At the PBEsol level, ScSbO4 in I41/a shows a unit cell volume of 265.0 Å³ and a number of atoms in the cell of 24.

At the r2SCAN level, Mg₂Ga₂O₅ in P2, no. 3 shows a unit-cell volume of 717.1 Å³, a number of atoms in the cell of 72 and a volume per atom of 9.960 Å³.

According to r2SCAN, Ti₂TaPd₃Ge₃ in Amm2, no. 38 has a unit cell volume (18 atoms) of 281.4 Å³ and a volume per atom of 15.63 Å³.

According to CHGNet 0.3.0 (machine-learned potential), SrCd₂O₃ in Cmmm, no. 65 has a volume of the unit cell (Z = 2) of 201.9 Å³.

At the r2SCAN level, TaAs in I4₁md, no. 109 shows a volume of the conventional unit cell (8 atoms) of 139.2 Å³.

According to PBE+D3(BJ), Sn₃S₅Se in Cm, no. 8 has a conventional cell volume of 415.4 Å³ and a number of formula units Z of 2.

According to r2SCAN+U, DyV₈O₁₂ in Imm2, no. 44 has a unit cell volume (84 atoms) of 945.0 Å³.

According to revPBE+D3, alpha-V₂O₅ has a conventional cell volume of 181.7 Å³ and a number of formula units Z of 2.

At the r2SCAN level, TaMnAl2 in P4/mmm (remark: doubtful: it relaxed to a cell whose proportions differ from the given one's by over 8%) shows a volume of the conventional unit cell of 61.03 Å³, a number of atoms in the cell of 4 and a volume per atom of 15.26 Å³.

According to r2SCAN, Ir₂O₃F in P1̄, no. 2 has a conventional cell volume of 794.2 Å³ and a number of formula units Z of 12.

At the MACE-MPA-0 (machine-learned potential) level, SrSiP in P4/nmm, no. 129 shows a cell volume (6 atoms) of 157.7 Å³.

At the r2SCAN level, NdBiO3 in R3c shows a cell volume (hexagonal axes, 30 atoms) of 505.8 Å³.

According to PBE, ZrO₂ in Pnma, no. 62 has a conventional cell volume (Z = 4) of 177.3 Å³.

At the PBEsol level, Sb2S2Se in Immm shows a cell volume (10 atoms) of 264.1 Å³ and a volume per atom of 26.41 Å³.

According to mBEEF, Hf4IrAg in P4/mmm has a conventional cell volume of 114.5 Å³ and a number of atoms in the cell of 6.

At the PBE level, Ni₂Be₅N₂ in Immm, no. 71 shows a conventional cell volume (Z = 2) of 148.1 Å³.